First-principles data

With r2SCAN with HSE06 band edges, we obtain for F on O's site in Mg4Nb2O9 (P-3c1) (site 6f at 0.29 0 0.25) (remark: further charges may be stable) a zero-phonon line (ZPL) for hole capture at q = 0 of 4.28 eV, a lattice reorganization energy λ (h⁺ capture, initial q = 0) of 1.00 eV, an average phonon energy ⟨ħω⟩ for hole trapping at a defect of charge 0 of 81 meV, a lower limit on the Huang–Rhys factor for hole capture by a center of charge 0 of 12.4, a classical barrier for nonradiative hole capture in charge state 0 of 2.69 eV and a free-to-bound emission peak (radiative hole capture, initial q = 0) of 3.28 eV.
With r2SCAN with HSE06 band edges, we obtain for C_N in Ba3P6O6N8 (P-3) (crystallographic site 2d, x/a = 1/3, y/b = 2/3, z/c = 0.57) (remark: further charges may be stable) a 0–0 transition energy for electron capture starting from charge state 0 of 4.61 eV, an average phonon energy for electron capture in charge state 0 of 94 meV and an emission peak energy for radiative electron capture in charge state 0 of 3.55 eV.
With r2SCAN with HSE06 band edges, we obtain for V_O in calcium metagermanate (P-1) (Wyck. 2i, x/a = 0.36, y/b = 0.88, z/c = 0.62) (remark: further charges may be stable) a 0–0 transition energy for electron capture starting from charge state +2 of 2.87 eV, a relaxation energy E_rel (electron capture, initial charge +2) of 2.26 eV, an average phonon energy for electron capture in charge state +2 of 19 meV, a lower-bound Huang-Rhys factor for capture of an electron by the defect with charge +2 of 122.1 and a classical electron capture barrier for charge state +2 of 0.04 eV.
With r2SCAN with HSE06 band edges, we obtain for H_i in silver thiophosphate (Pmn2_1) a zero-phonon line (ZPL) for hole capture at q = -1 of 1.18 eV, a lattice reorganization energy λ (h⁺ capture, initial q = -1) of 0.68 eV, a free-to-bound emission peak (radiative hole capture, initial q = -1) of 0.50 eV and an emission FWHM at 300 K for hole capture in charge state -1 of 0.44 eV.
Calculations on B_i in α-germanium telluride with r2SCAN+rVV10 with HSE06 band edges (remark: further charges may be stable) yield a 0–0 transition energy for electron capture starting from charge state 0 of 0.48 eV, a relaxation energy E_rel (electron capture, initial charge 0) of 0.09 eV, an average phonon energy for electron capture in charge state 0 of 16 meV, a lower-bound Huang-Rhys factor for capture of an electron by the defect with charge 0 of 5.3 and an emission peak energy for radiative electron capture in charge state 0 of 0.39 eV.
Calculations on Ni_Zn in CdZn3O4 (Pmn2_1) (2a site at (0, 0.82, 0.5)) with r2SCAN with HSE06 band edges (remark: further charges may be stable) yield a zero-phonon line (ZPL) for hole capture at q = 0 of 1.42 eV, a lattice reorganization energy λ (h⁺ capture, initial q = 0) of 0.57 eV, an average phonon energy ⟨ħω⟩ for hole trapping at a defect of charge 0 of 56 meV, a lower limit on the Huang–Rhys factor for hole capture by a center of charge 0 of 10.2, a classical barrier for nonradiative hole capture in charge state 0 of 0.32 eV and a free-to-bound emission peak (radiative hole capture, initial q = 0) of 0.85 eV.
Calculations on Sr_Ag in AgZnPS4 (Pna2_1) with r2SCAN with HSE06 band edges yield a zero-phonon line (ZPL) for hole capture at q = -1 of 2.30 eV, a lattice reorganization energy λ (h⁺ capture, initial q = -1) of 0.69 eV, an average phonon energy ⟨ħω⟩ for hole trapping at a defect of charge -1 of 23 meV, a lower limit on the Huang–Rhys factor for hole capture by a center of charge -1 of 29.9, a classical barrier for nonradiative hole capture in charge state -1 of 0.94 eV and a free-to-bound emission peak (radiative hole capture, initial q = -1) of 1.61 eV.
With r2SCAN+rVV10 with HSE06 band edges, we obtain for Cl_S in Pt2SnS6 (C2/m) (Wyck. 4i, x/a = 0.33, y/b = 0, z/c = 0.9) (remark: further charges may be stable) a zero-phonon line (ZPL) for hole capture at q = 0 of 1.30 eV, a lattice reorganization energy λ (h⁺ capture, initial q = 0) of 0.54 eV, an average phonon energy ⟨ħω⟩ for hole trapping at a defect of charge 0 of 26 meV, a lower limit on the Huang–Rhys factor for hole capture by a center of charge 0 of 20.4, a classical barrier for nonradiative hole capture in charge state 0 of 0.28 eV and a free-to-bound emission peak (radiative hole capture, initial q = 0) of 0.77 eV.
Calculations on Zr_Dy in RbDyS2 (R-3m) with r2SCAN+rVV10 with HSE06 band edges (remark: further charges may be stable) yield a zero-phonon line (ZPL) for hole capture at q = 0 of 2.45 eV, a lattice reorganization energy λ (h⁺ capture, initial q = 0) of 0.41 eV, an average phonon energy ⟨ħω⟩ for hole trapping at a defect of charge 0 of 33 meV, a lower limit on the Huang–Rhys factor for hole capture by a center of charge 0 of 12.3, a classical barrier for nonradiative hole capture in charge state 0 of 2.58 eV and a free-to-bound emission peak (radiative hole capture, initial q = 0) of 2.04 eV.
Calculations on O on F's site in SnPO3F (P21/c) with r2SCAN+rVV10 with HSE06 band edges yield a 0–0 transition energy for electron capture starting from charge state 0 of 2.90 eV, a relaxation energy E_rel (electron capture, initial charge 0) of 1.64 eV, an average phonon energy for electron capture in charge state 0 of 59 meV, a classical electron capture barrier for charge state 0 of 0.24 eV, an emission peak energy for radiative electron capture in charge state 0 of 1.25 eV and an emission linewidth at 300 K for electron capture by the 0 charge state of 0.81 eV.
Calculations on Sn on Ga's site in KGaH4 (Pnma) with r2SCAN with HSE06 band edges (remark: further charges may be stable) yield a zero-phonon line (ZPL) for hole capture at q = -1 of 3.95 eV, a lattice reorganization energy λ (h⁺ capture, initial q = -1) of 1.11 eV, an average phonon energy ⟨ħω⟩ for hole trapping at a defect of charge -1 of 84 meV, a classical barrier for nonradiative hole capture in charge state -1 of 1.83 eV, a free-to-bound emission peak (radiative hole capture, initial q = -1) of 2.84 eV and an emission FWHM at 300 K for hole capture in charge state -1 of 0.75 eV.
Calculations on interstitial H in SrTeO4 (Pbcn) with r2SCAN with HSE06 band edges yield a zero-phonon line (ZPL) for hole capture at q = -1 of 2.95 eV, a lattice reorganization energy λ (h⁺ capture, initial q = -1) of 1.42 eV, an average phonon energy ⟨ħω⟩ for hole trapping at a defect of charge -1 of 49 meV, a lower limit on the Huang–Rhys factor for hole capture by a center of charge -1 of 29.1, a classical barrier for nonradiative hole capture in charge state -1 of 0.41 eV and a free-to-bound emission peak (radiative hole capture, initial q = -1) of 1.52 eV.
With r2SCAN with HSE06 band edges, we obtain for Sr_i in β-strontium cyanamide (remark: further charges may be stable) a 0–0 transition energy for electron capture starting from charge state +2 of 2.23 eV, a relaxation energy E_rel (electron capture, initial charge +2) of 1.48 eV, an average phonon energy for electron capture in charge state +2 of 25 meV, a classical electron capture barrier for charge state +2 of 0.09 eV, an emission peak energy for radiative electron capture in charge state +2 of 0.75 eV and an emission linewidth at 300 K for electron capture by the +2 charge state of 0.68 eV.
Calculations on N_O in gittinsite (CaZrSi2O7) (2b (0, 0.23, 0.5)) with r2SCAN with HSE06 band edges yield a 0–0 transition energy for electron capture starting from charge state 0 of 4.08 eV, a relaxation energy E_rel (electron capture, initial charge 0) of 1.44 eV, an average phonon energy for electron capture in charge state 0 of 79 meV, a lower-bound Huang-Rhys factor for capture of an electron by the defect with charge 0 of 18.3, a classical electron capture barrier for charge state 0 of 1.20 eV and an emission peak energy for radiative electron capture in charge state 0 of 2.64 eV.
Calculations on Ge_Mg in magnesium germanium arsenide (I-42d) with r2SCAN with HSE06 band edges yield a zero-phonon line (ZPL) for hole capture at q = +1 of 0.76 eV, a lattice reorganization energy λ (h⁺ capture, initial q = +1) of 0.24 eV, an average phonon energy ⟨ħω⟩ for hole trapping at a defect of charge +1 of 22 meV, a lower limit on the Huang–Rhys factor for hole capture by a center of charge +1 of 11.0, a classical barrier for nonradiative hole capture in charge state +1 of 0.27 eV and a free-to-bound emission peak (radiative hole capture, initial q = +1) of 0.52 eV.
Calculations on Sc_Mg in magnesium cyanamide (P6_3/mmc) with r2SCAN with HSE06 band edges (remark: further charges may be stable) yield a zero-phonon line (ZPL) for hole capture at q = -1 of 3.74 eV, a lattice reorganization energy λ (h⁺ capture, initial q = -1) of 1.69 eV, an average phonon energy ⟨ħω⟩ for hole trapping at a defect of charge -1 of 88 meV, a lower limit on the Huang–Rhys factor for hole capture by a center of charge -1 of 19.3, a classical barrier for nonradiative hole capture in charge state -1 of 0.62 eV and a free-to-bound emission peak (radiative hole capture, initial q = -1) of 2.05 eV.